Computed values

Q: What does PBEsol give for tetragonal BeMn2 [I4/mcm, no. 140]?
A: The cell volume is 110.4 Å³, the number of atoms in the cell is 12 and the volume per atom is 9.200 Å³.

Task: estimate the PBEsol result for La8Zn6AlTl [Fmm2].
Answer: conventional cell volume (64 atoms) 1725 Å³ and volume per atom 26.96 Å³

Q: What does r2SCAN give for trigonal Mo5VN3 [P3m1, no. 156]?
A: The conventional cell volume (Z = 1) is 105.5 Å³.

Q: What does r2SCAN+rVV10 give for stannite SnCdCu2Te4?
A: The volume of the conventional unit cell is 475.6 Å³, the number of atoms in the cell is 16 and the volume per atom is 29.72 Å³.

Q: What does SevenNet-l3i5 (machine-learned potential) give for cubic CdTe?
A: The unit cell volume (Z = 4) is 290.9 Å³.

Task: estimate the PBE result for tetragonal perovskite TiPbO3 (remark: doubtful: it relaxed to a cell whose proportions differ from the given one's by over 8%).
Answer: unit cell volume (Z = 1) 70.35 Å³

Task: estimate the r2SCAN+U result for monoclinic NaCa7Ni15O40P [Pm, no. 6].
Answer: unit cell volume 833.9 Å³, number of atoms in the cell 64 and volume per atom 13.03 Å³

Q: What does r2SCAN give for tetragonal AgLi2F4 [I4/mmm, no. 139]?
A: The unit cell volume is 163.9 Å³ and the number of atoms in the cell is 14.